PET-MAD-S 1.6 (machine-learned potential) gives monoclinic Cu₂In₂Sb [C2/m] a ΔH_f of 0.09 eV per atom.

r2SCAN+U predicts that RbIn2CrF6 [Pnnm] has a ΔH_f of -2.58 eV per atom.

DFT (PBEsol) gives MnAg3Se4 [I-42m] (spins ferromagnetic) a ΔH_f of -0.07 eV per atom.

r2SCAN meta-GGA predicts that GdCo2B2C [I4/mmm] has a ΔH_f of -0.38 eV per atom.

r2SCAN+SOC predicts that hexagonal AsCa₂Cu₂P [P6̄m2] has a ΔH_f of -0.97 eV per atom.

WC gives cubic Co₄CuNb [F4̄3m] a ΔH_f of -0.08 eV per atom.

rev-vdW-DF2 gives trigonal S₃SnTeTi [P3m1] a ΔH_f of -0.78 eV per atom.

r2SCAN meta-GGA predicts that ScZrZnIn [Pmmm] has a ΔH_f of -0.39 eV per atom.

r2SCAN+rVV10 predicts that orthorhombic K₂Se₂Zn [Ibam] has a ΔH_f of -1.23 eV per atom.

r2SCAN meta-GGA predicts that monoclinic AlCo₂Pr₂ [C2/c] has a ΔH_f of -0.12 eV per atom.

SCAN predicts that Zr2AgAl [I4/mmm] (remark: doubtful: it includes the strain energy of another functional's geometry) has a ΔH_f of -0.30 eV per atom.

r2SCAN meta-GGA gives BaGa2Si4 [Cmc21] a ΔH_f of -0.28 eV per atom.